r2SCAN+U run on orthorhombic Mg₃NiO₄ (Cmmm) finished: 1D u_rms(Mg) at 298 K = 0.063 Å, 1D u_rms(Ni) at 298 K = 0.058 Å, 1D u_rms(O) at 298 K = 0.063 Å
hybrid DFT (HSE06) run on trigonal NbPt₂S₂Se₄ (P3m1) finished: calculated electronic band gap = 0.00 eV
DFT (r2SCAN) run on rhombohedral O₃Pd₂Rb (R3̄m), T = 300 K finished: a-axis lattice thermal conductivity of a single 100 nm grain = 6.6 W/m·K, lattice thermal conductivity along the b axis within a single 100 nm grain = 6.6 W/m·K, c-axis κph within one 100 nm crystallite = 1.5 W/m·K
r2SCAN+rVV10 run on monoclinic Cl₄CsCuK (P2₁/m) finished: atomic volume = 28.7 Å3/atom